Simulation summary

Task: estimate the r2SCAN result for AcTh2GeN5 in I4/mcm.
Answer: average QTAIM charge of Ac 2.10 e, average QTAIM charge of Th 2.41 e, average QTAIM charge of Ge 1.90 e and average QTAIM charge of N -1.76 e

Q: What does r2SCAN give for V3Cr2Pd in P4/mmm, no. 123?
A: The average QTAIM charge of V is 0.62 e, the average QTAIM charge of Cr is -0.39 e and the average QTAIM charge of Pd is -1.09 e.

Q: What does r2SCAN give for Rh4PtGa5 in P4/mmm?
A: The average QTAIM charge of Rh is -0.66 e, the average QTAIM charge of Pt is -0.79 e and the average QTAIM charge of Ga is 0.69 e.

Task: estimate the r2SCAN result for In6IrO12 in R-3.
Answer: average QTAIM charge of In 1.99 e, average QTAIM charge of Ir 2.32 e and average QTAIM charge of O -1.19 e

Task: estimate the r²SCAN+rVV10 result for CaMn2Bi2 in P-3m1, no. 164.
Answer: average QTAIM charge of Ca 1.41 e, average QTAIM charge of Mn 0.69 e and average QTAIM charge of Bi -1.40 e

Q: What does r²SCAN+rVV10 give for ZnInBr3 in P1?
A: The average QTAIM charge of Zn is 1.01 e, the average QTAIM charge of In is 0.76 e and the average QTAIM charge of Br is -0.59 e.

Q: What does r2SCAN give for La2ZnRhO6 in R-3, no. 148?
A: The average QTAIM charge of La is 2.16 e, the average QTAIM charge of Zn is 1.40 e, the average QTAIM charge of Rh is 1.57 e and the average QTAIM charge of O is -1.21 e.

Task: estimate the r²SCAN+rVV10 result for C2H6BiN9OS in P-1, no. 2.
Answer: average QTAIM charge of Bi 1.98 e, average QTAIM charge of C -0.19 e, average QTAIM charge of O -1.31 e, average QTAIM charge of N -0.23 e, average QTAIM charge of H 0.09 e and average QTAIM charge of S 1.25 e

Q: What does r2SCAN give for Fe7Ni5P4 in P1?
A: The average QTAIM charge of Fe is 0.42 e, the average QTAIM charge of Ni is 0.00 e and the average QTAIM charge of P is -0.74 e.

Task: estimate the r²SCAN+rVV10 result for C2H7N11 in P-1.
Answer: average QTAIM charge of C 1.69 e, average QTAIM charge of H 0.47 e and average QTAIM charge of N -0.61 e

Task: estimate the r2SCAN result for NpAuGa in P63/mmc.
Answer: average QTAIM charge of Np 1.49 e, average QTAIM charge of Au -1.35 e and average QTAIM charge of Ga -0.14 e

Task: estimate the r2SCAN result for Ti8Nb in I4/mmm.
Answer: average QTAIM charge of Nb -1.69 e